r2SCAN run on Ta8Ir in #139 finished: plasma frequency = 5.14 eV, rms Fermi velocity = 4.48 ×10⁵ m/s, resistivity times mean free path = 9.28 ×10⁻¹⁶ Ω m², lowest plasma frequency = 4.24 eV, highest plasma frequency = 6.57 eV, resistivity times mean free path along best axis = 5.59 ×10⁻¹⁶ Ω m²
r2SCAN run on La3Ni3Si2 in #62 finished: plasma frequency = 1.86 eV, rms Fermi velocity = 2.07 ×10⁵ m/s, resistivity times mean free path = 31.9 ×10⁻¹⁶ Ω m², lowest plasma frequency = 1.75 eV, highest plasma frequency = 2.03 eV, resistivity times mean free path along best axis = 29.6 ×10⁻¹⁶ Ω m²
r2SCAN run on LaCuGa2Al4 in P4/mmm finished: plasma frequency = 3.72 eV, rms Fermi velocity = 6.49 ×10⁵ m/s, resistivity times mean free path = 25.2 ×10⁻¹⁶ Ω m², lowest plasma frequency = 3.23 eV, highest plasma frequency = 3.95 eV, resistivity times mean free path along best axis = 23.4 ×10⁻¹⁶ Ω m²
r2SCAN run on La4SnCBi in Cmcm finished: plasma frequency = 1.84 eV, rms Fermi velocity = 2.88 ×10⁵ m/s, resistivity times mean free path = 44.5 ×10⁻¹⁶ Ω m², lowest plasma frequency = 1.28 eV, highest plasma frequency = 2.20 eV, resistivity times mean free path along best axis = 31.0 ×10⁻¹⁶ Ω m²